Simulation summary

[r2SCAN+rVV10] Au(SeO3)Cl (P-1): exfoliation energy normalised by in-plane area = 21.0 meV/Å^2, E_exf = 88 meV per atom, monolayer ionization potential = 7.28 eV
[r2SCAN+U] Sr3Fe2O5 (Immm): specific heat c_v at 298 K = 0.472 J/g·K